DFT results

| crystal | space group | theory | d ln M/d ln V | bulk modulus B [GPa] |
|---|---|---|---|---|
| LaCo4B | P6/mmm | DFT-r2SCAN | 2.45 | 127 |